DFT results

At the r2SCAN level, CaAg₂Ga₃ (space group P6/mmm, No. 191) shows a volume of the conventional unit cell of 114.9 Å³ and a number of formula units Z of 1.
At the r2SCAN+U level, Cr(SO₄)F (space group C2/c, No. 15) shows a volume of the conventional unit cell (28 atoms) of 320.6 Å³.
At the MS0 level, CsRbAgBi (space group P2₁/m, No. 11) shows a volume of the conventional unit cell (Z = 2) of 341.1 Å³ and a volume per atom of 42.64 Å³.
According to SG4, MoV₄ (space group P1̄, No. 2) has a volume of the conventional unit cell (5 atoms) of 67.38 Å³ and a volume per atom of 13.48 Å³.
At the PBE level, Pt4Au (space group C2/m) shows a volume of the conventional unit cell (10 atoms) of 160.4 Å³ and a volume per atom of 16.04 Å³.
According to r2SCAN, K2HgTe2 (space group I4/mmm) has a volume of the conventional unit cell (10 atoms) of 462.4 Å³ and a volume per atom of 46.24 Å³.
At the PBEsol level, RbSnBi (space group Cmc2₁, No. 36) shows a volume of the conventional unit cell of 478.5 Å³ and a number of formula units Z of 4.
At the HSE06 level, Zn₃Al (space group Cmmm, No. 65) (remark: doubtful: it relaxed to a cell whose proportions differ from the given one's by over 8%) shows a volume of the conventional unit cell (8 atoms) of 125.3 Å³.
According to r2SCAN, NiSb2 (space group Pnnm) has a volume of the conventional unit cell of 126.8 Å³, a number of formula units Z of 2 and a volume per atom of 21.13 Å³.
At the PET-OMAD-S (machine-learned potential) level, Sn₃Si₂C₃ (space group Amm2, No. 38) shows a volume of the conventional unit cell (16 atoms) of 281.5 Å³ and a volume per atom of 17.59 Å³.
According to PBEsol, cubic Laves phase ZrZn₂ has a volume of the conventional unit cell of 386.4 Å³ and a number of atoms in the cell of 24.
At the PET-MAD-S 1.6 (machine-learned potential) level, Si₄CSn₃ (space group Pmm2, No. 25) shows a volume of the conventional unit cell of 175.9 Å³, a number of formula units Z of 1 and a volume per atom of 21.99 Å³.
At the r2SCANh level, CdAlSbTe (space group Pca2₁, No. 29) shows a volume of the conventional unit cell (16 atoms) of 509.4 Å³.
According to PET-OMat-S (machine-learned potential), W₂AgRh (space group Pmm2, No. 25) has a volume of the conventional unit cell (4 atoms) of 62.57 Å³.
According to r2SCAN, Sc2Pt8Bi (space group P4/mmm) has a volume of the conventional unit cell (11 atoms) of 189.8 Å³ and a volume per atom of 17.25 Å³.
At the r2SCAN level, BaLa₂Ni₃Sn₆ (space group Cmcm, No. 63) shows a volume of the conventional unit cell (48 atoms) of 1170 Å³ and a volume per atom of 24.38 Å³.
According to HSE06+D3, fluorite-type LuH2 (space group Fm-3m) has a volume of the conventional unit cell of 121.6 Å³, a number of formula units Z of 4 and a volume per atom of 10.13 Å³.
At the PBEsol level, VCr2 (space group Fd-3m) shows a volume of the conventional unit cell of 291.1 Å³ and a number of atoms in the cell of 24.
At the GFN1-xTB (tight binding) level, ZrS (space group P63mc) shows a volume of the conventional unit cell of 96.21 Å³ and a number of atoms in the cell of 4.
According to PBEsol, Cu₃AgIn₄Te₈ (space group Cm, No. 8) has a volume of the conventional unit cell of 977.2 Å³, a number of atoms in the cell of 32 and a volume per atom of 30.54 Å³.
At the vdW-DF-cx level, SrBi2Nb2O9 (space group Cmc21) shows a volume of the conventional unit cell of 761.0 Å³ and a number of atoms in the cell of 56.
According to r2SCAN, Li₂TiO₃ (space group Imm2, No. 44) has a volume of the conventional unit cell of 103.3 Å³, a number of formula units Z of 2 and a volume per atom of 8.610 Å³.
At the r2SCAN level, Cs₂Cd₂OSe₂ (space group P1̄, No. 2) shows a volume of the conventional unit cell (7 atoms) of 209.0 Å³ and a volume per atom of 29.86 Å³.
At the PET-OMat-S (machine-learned potential) level, Hf₂Ru₆C (space group Fm3̄m, No. 225) shows a volume of the conventional unit cell (36 atoms) of 511.5 Å³.
At the PBEsol level, MnN (space group I4/mmm, No. 139) shows a volume of the conventional unit cell of 34.00 Å³ and a number of atoms in the cell of 4.
At the optPBE-vdW level, Sn₂TiS₃Se₃ (space group P3m1, No. 156) shows a volume of the conventional unit cell of 221.6 Å³ and a number of formula units Z of 1.
At the r2SCAN level, ScHfNi2Ga4 (space group Amm2) shows a volume of the conventional unit cell (Z = 2) of 241.3 Å³ and a volume per atom of 15.08 Å³.
At the LDA level, CdCl2-type NiCl₂ (space group R3̄m, No. 166) shows a volume of the conventional unit cell (hexagonal axes) of 154.2 Å³ and a number of atoms in the cell of 9.
According to r2SCAN, Hf₅N₄ (space group P3̄m1, No. 164) has a volume of the conventional unit cell of 115.7 Å³ and a number of atoms in the cell of 9.
At the r2SCAN+rVV10 level, C16H12O2S2 (space group P21/c) shows a volume of the conventional unit cell (64 atoms) of 644.5 Å³.
At the HSE06 level, MoCr₃Al₂C₂ (space group P3m1, No. 156) shows a volume of the conventional unit cell (8 atoms) of 90.21 Å³ and a volume per atom of 11.28 Å³.
According to PBEsol, CaTe (space group P6₃/mmc, No. 194) has a volume of the conventional unit cell of 126.5 Å³ and a number of formula units Z of 2.